DFT results

Ta₂Pb [Cmcm] was studied in MACE-MPA-0 (machine-learned potential), where its Hill-averaged shear modulus GH equals 64.10 GPa, its polycrystalline Young's modulus (Hill) equals 172.4 GPa, its VRH Poisson's ratio equals 0.345, its longitudinal sound velocity vl (polycrystalline) equals 4.125 km/s, its polycrystalline transverse sound velocity equals 2.006 km/s and its Debye temperature ΘD from the average sound velocity equals 248.2 K.
C26H36N2O4 [P-1] was studied in r²SCAN+rVV10, where its mean atoms-in-molecules (AIM) basin volume for C equals 9.1 Å^3, its mean atoms-in-molecules (AIM) basin volume for H equals 6.4 Å^3, its mean atoms-in-molecules (AIM) basin volume for O equals 14.5 Å^3 and its mean atoms-in-molecules (AIM) basin volume for N equals 14.2 Å^3.
TiN in contact with Ga₂AsP (001) was studied in r²SCAN with HSE06 band edges (remark: this method failed a lab check: a barrier's change between two contacts on one III–V crystal; this method failed a lab check: a barrier's change between two nitrides or other such compounds on Si or Ge), where its Schottky barrier height for electrons equals 1.37 eV and its Schottky barrier height for holes equals 0.438 eV.
Within r²SCAN, RuPdAs₆ [C2/m] is found to have a volume per atom of 19.6 Å^3/atom.